Calculated properties

PdPt2Sn3Y3 (No. 189) was studied in DFT-r2SCAN, where its distance to the convex hull equals 0.0 meV atom⁻¹, its cohesive energy equals 5.30 eV per atom, its density of states at the Fermi level equals 0.31 per eV per atom, its unrenormalized Sommerfeld coefficient γ0 equals 6.57 mJ/(mol K²), its density equals 9.54 g/cm³ and its ΔEf with SOC equals -1.108 eV per atom.
Within DFT-r2SCAN, In6Pd3Sr2 (No. 189) is found to have a distance to the convex hull of 61 meV atom⁻¹, a cohesive energy of 3.34 eV per atom, a density of states at the Fermi level of 0.41 per eV per atom, an unrenormalized Sommerfeld coefficient γ0 of 10.6 mJ/(mol K²) and a density of 7.17 g/cm³.
Within DFT-r2SCAN, IrK2S2 (No. 71) is found to have a distance to the convex hull of 64 meV atom⁻¹, a cohesive energy of 3.86 eV per atom, a density of states at the Fermi level of 0.46 per eV per atom, an unrenormalized Sommerfeld coefficient γ0 of 5.45 mJ/(mol K²), a density of 4.62 g/cm³ and a ΔEf with SOC of -0.910 eV per atom.
Ge3Li2Pr2 (No. 63) was studied in DFT-r2SCAN, where its distance to the convex hull equals 0.0 meV atom⁻¹, its density of states at the Fermi level equals 0.16 per eV per atom, its unrenormalized Sommerfeld coefficient γ0 equals 2.59 mJ/(mol K²) and its density equals 5.81 g/cm³.